DFT results

With r2SCAN+U, we obtain for Tutton salt K₂Ni(SeO₄)₂·6H₂O an effective mass of electrons of 0.63 mₑ.
With LDA, we obtain for CsSnGaF6 (P1) an effective mass of electrons of 0.87 mₑ.
With PBEsol, we obtain for SnTl₂Se₃ (#2) an effective mass of electrons of 0.25 mₑ.
Calculations on MoVLiF₆ (#163) with r2SCAN+U yield an effective mass of electrons of 4.80 mₑ.
Calculations on NbK₂Br₂Cl₄ (#12) with r2SCAN+rVV10 yield an effective mass of electrons of 2.40 mₑ.
Calculations on PdRb₂F₃I (#38) with PBEsol yield an effective mass of electrons of 0.98 mₑ.
With r2SCAN+rVV10, we obtain for C₁₈H₁₃BrN₂O₂ (#7) an effective mass of electrons of 3.10 mₑ.
With r2SCAN, we obtain for AgYSr₂Se₄ (#10) an effective mass of electrons of 0.46 mₑ.